crystal; symmetry; theory; result
MgNi4Sn5; C2/m; DFT-r2SCAN; "shortest Ni–Sn bond length 2.58 Å; shortest Mg–Ni bond length 2.68 Å"
AcSnSbO6; P-31c; DFT-r2SCAN; "shortest Sb–O bond length 1.99 Å; shortest Sn–O bond length 2.07 Å; shortest Ac–O bond length 2.55 Å"
Rb2Mg3PaF12; R-3m; DFT-r2SCAN; "shortest Mg–F bond length 1.95 Å; shortest Pa–F bond length 2.30 Å; shortest Rb–F bond length 2.76 Å"
ZrPd2P2; P-3m1; DFT-r2SCAN; "shortest Pd–P bond length 2.37 Å; shortest Zr–P bond length 2.72 Å"
Ni5Zn2AlB2; P4/mbm; DFT-r2SCAN; "shortest Ni–B bond length 2.00 Å; shortest Zn–B bond length 2.41 Å; shortest Ni–Al bond length 2.44 Å"
La2Au3InGa4; P-4m2; DFT-r2SCAN; "shortest Au–Ga bond length 2.51 Å; shortest In–Ga bond length 2.72 Å; shortest La–Ga bond length 3.36 Å"
ordered Sr0.25Ca0.75Ni2; R3m; DFT-r2SCAN; "minimum Ni–Ni interatomic distance 2.51 Å; shortest Ca–Ni bond length 2.92 Å; shortest Sr–Ni bond length 2.98 Å"
Y2Au12Si7; P-3; DFT-r2SCAN; "shortest Au–Si bond length 2.41 Å; shortest Y–Au bond length 3.15 Å"
Ba2Zn4GaSn3; P-4m2; DFT-r2SCAN; "shortest Zn–Sn bond length 2.72 Å; shortest Zn–Ga bond length 2.75 Å; shortest Ba–Sn bond length 3.55 Å"
K9Eu3Si12O32F2; P-1; DFT-r2SCAN; "shortest Si–O bond length 1.58 Å; shortest Eu–O bond length 2.26 Å; shortest K–F bond length 2.57 Å; shortest K–O bond length 2.75 Å"
AgCd2GaO4; I-42m; DFT-r2SCAN; "shortest Ga–O bond length 1.85 Å; shortest Cd–O bond length 2.19 Å; shortest Ag–O bond length 2.38 Å"
NbV2Ir; P42/mmc; DFT-r2SCAN; "minimum V–V interatomic distance 2.40 Å; minimum Nb–Nb interatomic distance 2.48 Å; shortest V–Ir bond length 2.72 Å"
Rb2AgTaTe4; Fddd; r2SCAN+rVV10; "shortest Ta–Te bond length 2.62 Å; shortest Ag–Te bond length 2.79 Å; shortest Rb–Te bond length 3.71 Å"
ThV2Al20; Fd-3m; DFT-r2SCAN; "shortest V–Al bond length 2.56 Å; minimum Al–Al interatomic distance 2.71 Å; shortest Th–Al bond length 3.13 Å"
ScHf2Al9; P4/mmm; DFT-r2SCAN; "minimum Al–Al interatomic distance 2.87 Å; shortest Hf–Al bond length 2.87 Å; shortest Sc–Al bond length 2.87 Å"
La6RuIr; R-3; DFT-r2SCAN; "shortest La–Ru bond length 2.84 Å; shortest La–Ir bond length 2.88 Å"
KCa(CO3)2; C2/c; DFT-r2SCAN; "shortest C–O bond length 1.27 Å; shortest Ca–O bond length 2.34 Å; shortest K–O bond length 2.74 Å"
La6Ag2ON; P21/c; r2SCAN+rVV10; "shortest La–N bond length 2.54 Å; shortest La–O bond length 2.58 Å; shortest La–Ag bond length 3.06 Å"
ScTi3; Pmm2; DFT-r2SCAN; "minimum Ti–Ti interatomic distance 2.89 Å; shortest Sc–Ti bond length 2.97 Å"
AcRhSnO6; P-31c; DFT-r2SCAN; "shortest Rh–O bond length 1.96 Å; shortest Sn–O bond length 2.06 Å; shortest Ac–O bond length 2.54 Å"
C8H3Cl2CuNO4; P2_1/c; r2SCAN+rVV10; "shortest C–H bond length 1.09 Å; shortest C–N bond length 1.15 Å; shortest C–O bond length 1.26 Å; minimum C–C interatomic distance 1.39 Å; shortest C–Cl bond length 1.72 Å; shortest Cu–O bond length 1.94 Å"
Ni2AuGa2; P4/mbm; DFT-r2SCAN; "shortest Ni–Ga bond length 2.43 Å; shortest Ni–Au bond length 2.71 Å"
GaVO4 (gallium vanadate); I-4; DFT-r2SCAN; "shortest V–O bond length 1.70 Å; shortest Ga–O bond length 1.82 Å"
MnRu4Al3; Pmmm; DFT-r2SCAN; "shortest Mn–Ru bond length 2.56 Å; shortest Ru–Al bond length 2.58 Å"